Calculated properties

Ba₃CdRu₂O₉ (space group P6₃/mmc) by r2SCAN meta-GGA => volume of the unit cell 436.8 Å³, number of atoms in the cell 30
CoPTe (space group Pca2₁) by r2SCAN meta-GGA => unit cell volume 200.3 Å³, number of atoms in the cell 12
Ta3MoRu10Co2 (space group I4/mmm) by SevenNet-0 (machine-learned potential) => unit cell volume 463.1 Å³, number of formula units Z 2
Li2PbGeS4 (space group I-4) by SevenNet-0 (machine-learned potential) => cell volume 391.4 Å³, number of atoms in the cell 16, volume per atom 24.46 Å³